Calculated properties

With r2SCAN+D3(BJ)-ATM, we obtain for BaSr3Pt4Te4 (C2/m, #12) a formation energy of -1.3 eV/atom.
Calculations on TlIn4I5 (R-3m, #166) with r2SCAN (remark: doubtful) yield a mean electron effective mass of 0.29 m_e.
Calculations on TmTiO3Cl (C2/m, #12) with r2SCAN shifted to the HSE06 gap yield a refractive index at 589 nm (at 43° from c) of 2.03, a refractive index at 589 nm (along b) of 2.05 and a refractive index at 589 nm (at 26° from a) of 2.10.
With r2SCAN, we obtain for VFe2Pd (P4/mmm) a unscreened plasma energy of free electrons of 4.34 eV, a least unscreened plasma energy over polarisations of 4.29 eV, a lowest plasmon of 10.88 eV, a sunlight absorbed by an opaque piece of 39 %, a daylight through a 10 nm film of 12 % and a width of hyperbolic range of 0.00 eV.
Calculations on C9H18CoN3OS2 (P-1, #2) with r2SCAN+rVV10 shifted to the HSE06 gap yield a computed onset above band gap of 0.27 eV, an onset of direct absorption at 10 per μm of 3.11 eV, a direct absorption at 589 nm of 0.00 per μm and an efficiency of an ideal solar cell 0.5 μm thick by direct absorption of 6.2 %.
Calculations on W4S2Se5Te (P3m1, #156) with LDA yield a formation energy of -0.6 eV/atom.
With r2SCAN+rVV10, we obtain for CaO(100)/BaZrO3(100) a work of separation of 0.951 J/m², a shortest distance across of 2.24 Å and an interface dipole of -1.05 eV.
Calculations on Ca2Mg2GeSi (P4mm) with r2SCAN yield a nearest neighbours (Mg–Si) of 2.76 Å, a nearest neighbours (Mg–Ge) of 2.78 Å, a nearest neighbours (Ca–Ge) of 3.07 Å and a nearest neighbours (Ca–Si) of 3.09 Å.
With r2SCAN, we obtain for Al6P2AsSb3 (P3m1) (+1.5% biaxial strain in the (11-20) plane) a lattice constant a of 4.167 Å, a lattice constant c of 20.78 Å, a density of 3.570 g/cm³, a mean distance to the nearest neighbour of 2.506 Å, a shortest distance from As to its first shell of neighbours of 2.498 Å and a longest distance from As to its first shell of neighbours of 2.533 Å.
Calculations on YAgGe (P-62m) with r2SCAN yield a wavelength (dip in reflectance) of 470 nm and a reflectance (dip in reflectance) of 46 %.
Calculations on a vacancy on the O sublattice in AgI3O8 (Pnc2, #30) (Wyckoff position 4c at (0.08, 0.25, 0.41)) with r2SCAN with HSE06 band edges (remark: further charges may be stable) yield a zero phonon line (electron capture at charge +2) of 2.38 eV, a relaxation energy (electron capture at charge +2) of 1.28 eV, a mean phonon energy (electron capture at charge +2) of 29 meV, a lower bound on the Huang Rhys factor (electron capture at charge +2) of 44.1, a classical barrier to nonradiative capture (electron capture at charge +2) of 0.24 eV and an emission peak if radiative (electron capture at charge +2) of 1.11 eV.
Calculations on Li3FeF6 (Pna21) with HSE06 yield a sizes of the largest moments within atomic spheres (Fe) of 4.11 μB and a sizes of the largest moments within atomic spheres (F) of 0.10 μB.